PET-OMAD-S (machine-learned potential) predicts that cubic molybdenum trioxide in Pm-3m, cubic has a cell volume V of 54.48 Å³ and a number of atoms in the cell of 4.

r2SCAN meta-GGA predicts that Ga2N in R-3m has a cell volume V (hexagonal axes, Z = 6) of 224.1 Å³ and a volume per atom of 12.45 Å³.

r2SCAN meta-GGA predicts that tetragonal GaFe3Mn6 in I4_1md, tetragonal has a cell volume V of 538.0 Å³ and a number of formula units Z of 4.

r2SCAN meta-GGA gives monoclinic InIrY in C2/m, monoclinic a cell volume V (12 atoms) of 266.4 Å³.